Simulation summary

Co2AlSi2 (space group P-3m1), sheared by +3.38% between the [1-100] and [11-20] axes by PBEsol+DMFT -> Sommerfeld constant 3.860 mJ/(mol K²)
TiGeTe6 (space group C2/m) by r2SCAN+rVV10 -> 50 K vibrational entropy 60.0 J/(mol K), 100 K vibrational entropy 146.4 J/(mol K), 200 K vibrational entropy 264.8 J/(mol K), 298 K vibrational entropy 340.0 J/(mol K), 600 K vibrational entropy 476.8 J/(mol K), 1000 K vibrational entropy 578.4 J/(mol K)